trigonal BO₄Sb (P3₁21) was studied in revTPSS, where its conventional cell volume equals 207.5 Å³, its number of atoms in the cell equals 18 and its volume per atom equals 11.53 Å³.
Within PBEsol, rhombohedral Cd₂SSe₄Zn₃ (R3m) is found to have a conventional cell volume (hexagonal axes) of 717.0 Å³ and a number of formula units Z of 3.
rhombohedral O₆ScY₃ (R3) was studied in CHGNet 0.3.0 (machine-learned potential), where its conventional cell volume (hexagonal axes, Z = 3) equals 423.8 Å³ and its volume per atom equals 14.13 Å³.
monoclinic Ca₂LaO₆Ta (C2/m) was studied in r2SCAN, where its conventional cell volume (Z = 2) equals 285.8 Å³ and its volume per atom equals 14.29 Å³.
trigonal AlIn₂N₃ (P-3m1) was studied in PBEsol+D3, where its conventional cell volume (6 atoms) equals 66.96 Å³.
tetragonal Nb₅Sb₄ (I4/m) was studied in r2SCAN, where its conventional cell volume (Z = 2) equals 386.3 Å³.
orthorhombic Ag₃BaPb (Fmm2) was studied in r2SCAN, where its conventional cell volume (20 atoms) equals 541.0 Å³.
Within PBEsol, rhombohedral ScC₃O₆H₃ (R3m) is found to have a conventional cell volume (hexagonal axes) of 330.8 Å³ and a number of formula units Z of 3.
Within LDA, ScNbAs2 (P-6m2) is found to have a conventional cell volume (8 atoms) of 145.8 Å³ and a volume per atom of 18.23 Å³.
HfTa3Ti6Ir2 (R3m) was studied in MACE-MPA-0 (machine-learned potential), where its conventional cell volume (hexagonal axes) equals 617.0 Å³, its number of atoms in the cell equals 36 and its volume per atom equals 17.14 Å³.
cubic AlBaHfIr (F-43m) was studied in SCAN, where its conventional cell volume equals 318.0 Å³ and its number of formula units Z equals 4.
Within MACE-MPA-0 (machine-learned potential), hexagonal Mo₂N₃V (P-6m2) is found to have a conventional cell volume (12 atoms) of 115.8 Å³.